{"formula": "amorphous germanium-silicon-selenium (32 at.% Ge, 33 at.% Si and 35 at.% Se)", "xc": "r²SCAN with HSE06's shift", "remark": "a learned potential made the glass; this method failed a lab check: Tauc gap, between like materials", "theoretical Tauc gap [eV]": 0.964}
{"formula": "amorphous tin-germanium-selenium (5 at.% Sn, 19 at.% Ge and 76 at.% Se)", "xc": "r²SCAN with HSE06's shift", "remark": "a learned potential made the glass; this method failed a lab check: Tauc gap, between like materials", "theoretical Tauc gap [eV]": 1.663}
{"formula": "amorphous Hf₁₈.₈La₁₄.₅Al₂.₉O₆₃.₈", "xc": "r²SCAN with HSE06's shift", "remark": "a learned potential made the glass", "theoretical Tauc gap [eV]": 5.455, "refractive index at 633 nm": 2.035}
{"formula": "amorphous Si50Al37Ca13 oxide", "xc": "r²SCAN with HSE06's shift", "remark": "a learned potential made the glass", "theoretical Tauc gap [eV]": 6.476, "refractive index at 633 nm": 1.578}
{"formula": "amorphous Sc/Hf-doped Ta₂O₅ (16 cation % Sc and 7 cation % Hf)", "xc": "r²SCAN with HSE06's shift", "remark": "a learned potential made the glass", "theoretical Tauc gap [eV]": 4.737, "refractive index at 633 nm": 2.118}
{"formula": "amorphous Sn₁₇.₉Ga₉.₅Zn₈.₈In₁.₉O₆₁.₈", "xc": "r²SCAN with HSE06's shift", "remark": "a learned potential made the glass", "theoretical Tauc gap [eV]": 2.373, "refractive index at 633 nm": 2.030}
{"formula": "a-(SiO2)0.686(Al2O3)0.142(SrO)0.13(B2O3)0.041", "xc": "r²SCAN with HSE06's shift", "remark": "a learned potential made the glass", "theoretical Tauc gap [eV]": 6.881, "refractive index at 633 nm": 1.529}
{"formula": "amorphous Ge36Te64", "xc": "r²SCAN with HSE06's shift", "remark": "a learned potential made the glass; this method failed a lab check: Tauc gap, between like materials", "theoretical Tauc gap [eV]": 0.429}
{"formula": "amorphous Si₃₄.₈Ca₁.₈O₄₇.₆N₁₅.₉", "xc": "r²SCAN with HSE06's shift", "remark": "a learned potential made the glass", "theoretical Tauc gap [eV]": 5.90, "refractive index at 633 nm": 1.619}
{"formula": "amorphous Ge32Si29Te39", "xc": "r²SCAN with HSE06's shift", "remark": "a learned potential made the glass; this method failed a lab check: Tauc gap, between like materials", "theoretical Tauc gap [eV]": 0.658}
{"formula": "amorphous Ta₁₉.₁Al₆.₉Si₅.₃O₆₈.₇", "xc": "r²SCAN with HSE06's shift", "remark": "a learned potential made the glass", "theoretical Tauc gap [eV]": 4.814, "refractive index at 633 nm": 1.906}
{"formula": "amorphous Si59Ba18P16Ge7 oxide", "xc": "r²SCAN with HSE06's shift", "remark": "a learned potential made the glass", "theoretical Tauc gap [eV]": 6.330, "refractive index at 633 nm": 1.548}